Q: What does r²SCAN+rVV10 give for Ag2PtCl6 (space group R-3)?
A: The volume of the unit cell (hexagonal axes) is 597.2 Å³, the number of formula units Z is 3 and the volume per atom is 22.12 Å³.

Q: What does DFT (r2SCAN) give for O1 Zn1 (space group #216)?
A: The volume of the unit cell is 94.96 Å³ and the number of formula units Z is 4.

Task: estimate the DFT (r2SCAN) result for Bi5 Nb1 O15 Ti1 W1 (space group #5).
Answer: volume of the unit cell 1251 Å³, number of formula units Z 4 and volume per atom 13.60 Å³

Q: What does hybrid DFT (HSE06) give for wurtzite ZnS (space group P63mc)?
A: The volume of the unit cell is 79.88 Å³, the number of formula units Z is 2 and the volume per atom is 19.97 Å³.

Q: What does r²SCAN+rVV10 give for KLi2Sb (space group Pmmn)?
A: The volume of the unit cell (Z = 2) is 216.2 Å³ and the volume per atom is 27.03 Å³.

Task: estimate the r²SCAN+SOC result for Ag1 Au1 Ir8 (space group #10).
Answer: volume of the unit cell 147.6 Å³ and number of atoms in the cell 10

Task: estimate the SevenNet-0 (machine-learned potential) result for Al1 Mn8 Nb2 Zr1 (space group #156).
Answer: volume of the unit cell 159.9 Å³, number of atoms in the cell 12 and volume per atom 13.32 Å³

Q: What does r²SCAN+D4 give for Mg2 O6 Sr1 Te1 (space group #148)?
A: The volume of the unit cell (hexagonal axes, Z = 3) is 377.9 Å³.

Q: What does MACE-MPA-0 (machine-learned potential) give for Ir3 Rh1 (space group #12)?
A: The volume of the unit cell is 114.3 Å³ and the number of atoms in the cell is 8.

Task: estimate the optB88-vdW result for Ag2 Cu1 W1 (space group #47).
Answer: volume of the unit cell 63.06 Å³, number of formula units Z 1 and volume per atom 15.77 Å³

Q: What does r²SCAN+rVV10 give for As2 Ge3 Te6 (space group #166)?
A: The volume of the unit cell (hexagonal axes) is 893.6 Å³ and the number of atoms in the cell is 33.

Task: estimate the PET-MAD-S 1.6 (machine-learned potential) result for Mg3 Se4 Zn1 (space group #166).
Answer: volume of the unit cell (hexagonal axes) 483.1 Å³ and number of formula units Z 3

Task: estimate the SevenNet-0+D3(BJ) (machine-learned potential) result for C28H26Pb2 (space group P-1).
Answer: volume of the unit cell 595.7 Å³ and number of atoms in the cell 56

Q: What does DFT (LDA) give for ordered Sc0.5In0.25Ga0.25N (space group #10)?
A: The volume of the unit cell is 87.36 Å³ and the number of atoms in the cell is 8.

Q: What does DFT (r2SCAN) give for wurtz-stannite Ag2CdSiS4?
A: The volume of the unit cell is 355.4 Å³ and the number of atoms in the cell is 16.

Task: estimate the r²SCAN+rVV10 result for C17H10F6N2NiOS2 (space group #2).
Answer: volume of the unit cell (Z = 2) 856.4 Å³ and volume per atom 10.98 Å³